Al4GaInP6 (space group Cm) by PET-OMAD-S (machine-learned potential) -> unit cell volume 507.4 Å³, number of formula units Z 2
Cu4Si3 (space group P-4m2) by r2SCAN -> unit cell volume (Z = 11) 1050 Å³
Rh2K3Cl9 (space group P6_3/mmc) by r2SCAN+rVV10 -> unit cell volume 690.2 Å³, number of atoms in the cell 28
MnGeO (space group Pmn2_1) by r2SCAN -> unit cell volume 83.04 Å³, number of atoms in the cell 6
GaCrVO4F (space group C2/m) by r2SCAN+U -> unit cell volume (32 atoms) 389.4 Å³
LaLi3Sb2 (space group P-3m1) by PBEsol -> unit cell volume (Z = 1) 133.9 Å³
Au2MgSiS4 (space group I-42m) by LDA -> unit cell volume (16 atoms) 328.5 Å³, volume per atom 20.53 Å³
rock salt YS by r2SCAN -> unit cell volume (Z = 4) 168.6 Å³, volume per atom 21.08 Å³
GaZnRhIr (space group F-43m) by r2SCAN+SOC -> unit cell volume 215.8 Å³, number of atoms in the cell 16
K(NH3)2Cl (space group C2/c) by r2SCAN+rVV10 -> unit cell volume (Z = 4) 449.6 Å³
ZnPbSSe (space group P4/mmm) by MACE-MPA-0 (machine-learned potential) -> unit cell volume (Z = 1) 95.31 Å³
ordered Ta0.5Nb0.5Co3 (space group P-6m2) by PBE -> unit cell volume (8 atoms) 96.15 Å³, volume per atom 12.02 Å³
Al2In2Ti6N3 (space group R-3m) by r2SCAN -> unit cell volume (hexagonal axes, 39 atoms) 557.7 Å³
Nb4P5 (space group I4/m) by PBEsol -> unit cell volume (18 atoms) 297.2 Å³, volume per atom 16.51 Å³
ZnPb2H6 (space group I4/mmm) by PBEsol -> unit cell volume 202.5 Å³, number of formula units Z 2, volume per atom 11.25 Å³
SrNiPdSi (space group P63mc) by r2SCAN -> unit cell volume (Z = 2) 158.5 Å³, volume per atom 19.81 Å³
Pb3Dy5N (space group P6_3/mcm) by r2SCAN+rVV10 -> unit cell volume 443.9 Å³, number of formula units Z 2
Ru2LiNaO6 (space group C2) by MACE-MPA-0 (machine-learned potential) (remark: doubtful: it relaxed to a cell whose proportions differ from the given one's by over 8%) -> unit cell volume 258.2 Å³, number of atoms in the cell 20
Ga2In4P3As3 (space group P3m1) by AM05 -> unit cell volume (Z = 1) 300.9 Å³
PtCoCuS4 (space group Imma) by r2SCAN -> unit cell volume (Z = 4) 457.8 Å³
Cs2SnF6 (space group Fm-3m) by r2SCAN -> unit cell volume (Z = 4) 770.4 Å³
NbTi2O6 (space group P42/mnm) by r2SCAN -> unit cell volume (Z = 2) 196.8 Å³
Pb2Cd2STe3 (space group P3m1) by r2SCAN+SOC -> unit cell volume 303.2 Å³, number of formula units Z 1, volume per atom 37.91 Å³
ZrSeTe (space group P3m1) by r2SCAN+D3(BJ) -> unit cell volume 84.74 Å³, number of formula units Z 1